SrCaGaTaO6 (I-4)
functional: SevenNet-0 (machine-learned potential)
unit-cell volume (Z = 2): 245.5 Å³

AgSn3Te4 (Pm-3m)
functional: r2SCAN
unit-cell volume (8 atoms): 240.9 Å³
volume per atom: 30.11 Å³

RbTl3Te4 (C2)
functional: r2SCAN
unit-cell volume (32 atoms): 1154 Å³
volume per atom: 36.07 Å³

WNb6Pd (I4/mmm)
functional: r2SCAN+rVV10
unit-cell volume (Z = 2): 275.6 Å³